DFT results

When La5Co2B6 (space group R-3m, No. 166) is calculated with r2SCAN meta-GGA, the formation energy relative to the convex hull is 16 meV atom⁻¹, the atomization energy per atom is 5.49 eV/atom, the density of states at the Fermi level is 0.43 per eV per atom, the bare linear specific-heat coefficient γ_b is 13.1 mJ/(mol K²) and the mass density is 6.58 g cm⁻³.
When FeCo2Pd3 (space group P4/mmm, No. 123) is calculated with r²SCAN, harmonic, at constant volume, the harmonic heat capacity C_V at 298 K (r2SCAN) is 140.4 J/(mol K).